Computed values

We ran GFN1-xTB (tight binding) on AlGa3P4 (I-42m) and found that its unit cell volume is 355.2 Å³ and its number of formula units Z is 2.
We ran r2SCAN on Hf4InS8 (R3m) and found that its unit cell volume (hexagonal axes, Z = 3) is 1058 Å³.
When F8H2MoNa (Cccm) is calculated with r2SCAN+U, the unit cell volume is 626.4 Å³, the number of atoms in the cell is 48 and the volume per atom is 13.05 Å³.
We ran HSEsol on Ca2OS (R-3m) and found that its unit cell volume (hexagonal axes, Z = 3) is 211.0 Å³.
We ran r2SCAN+rVV10 on F5Fr2NbO (I4mm) and found that its unit cell volume is 394.3 Å³ and its number of formula units Z is 2.
When Al2BiP (I-42d) is calculated with r2SCAN, the unit cell volume is 409.3 Å³ and the number of atoms in the cell is 16.
We ran r2SCAN on Mo3Ta2 (R-3m) and found that its unit cell volume (hexagonal axes, Z = 3) is 247.2 Å³ and its volume per atom is 16.48 Å³.
We ran PET-OMat-S (machine-learned potential) on Ge2Mg2Sr (I4/mmm) and found that its unit cell volume (Z = 2) is 237.9 Å³.
When Cu2MgO3 (P4mm) is calculated with LDA, the unit cell volume is 134.6 Å³, the number of formula units Z is 2 and the volume per atom is 11.22 Å³.
When HfMgPt2Sb2 (I-42d) is calculated with PBE, the unit cell volume (24 atoms) is 521.5 Å³.
When B5GaNi12 (Immm) is calculated with r2SCAN, the unit cell volume is 330.1 Å³ and the number of atoms in the cell is 36.
When La4O4S3 (Amm2) is calculated with HSE06, the unit cell volume is 438.9 Å³, the number of atoms in the cell is 22 and the volume per atom is 19.95 Å³.
We ran MACE-MPA-0 (machine-learned potential) on Cu2CaSnSSe3 (Cm) and found that its unit cell volume is 406.7 Å³, its number of atoms in the cell is 16 and its volume per atom is 25.42 Å³.
When Sb4Te5Se (Cm) is calculated with SevenNet-0 (machine-learned potential), the unit cell volume (20 atoms) is 660.7 Å³ and the volume per atom is 33.04 Å³.
We ran GFN1-xTB (tight binding) on N5Ti4Zr (I4/m) and found that its unit cell volume is 186.7 Å³ and its number of formula units Z is 2.
We ran HSE03 on O4WY (C2/c) and found that its unit cell volume (24 atoms) is 288.9 Å³ and its volume per atom is 12.04 Å³.
When Ag2F6In (P321) is calculated with r2SCAN, the unit cell volume (27 atoms) is 410.1 Å³ and the volume per atom is 15.19 Å³.
When Tc2Y (Pnma) is calculated with r2SCAN, the unit cell volume (12 atoms) is 221.9 Å³ and the volume per atom is 18.49 Å³.
When AuCoSn8 (C222) is calculated with PBE, the unit cell volume is 499.1 Å³ and the number of atoms in the cell is 20.
We ran rSCAN on Ca9TeSe2C9 (P-62m) and found that its unit cell volume is 409.2 Å³, its number of formula units Z is 1 and its volume per atom is 19.49 Å³.
We ran OFR2 on AuInSb2 (Pmm2) and found that its unit cell volume (4 atoms) is 94.99 Å³.
When SnIn2GeO6 (R3) is calculated with PBEsol, the unit cell volume (hexagonal axes) is 384.5 Å³, the number of formula units Z is 3 and the volume per atom is 12.82 Å³.
When NaO9Sr2Ta3 (P-3m1) is calculated with r2SCAN, the unit cell volume is 192.6 Å³, the number of formula units Z is 1 and the volume per atom is 12.84 Å³.
When AlC3Ge3N (Pm) is calculated with r2SCAN, the unit cell volume (8 atoms) is 93.16 Å³.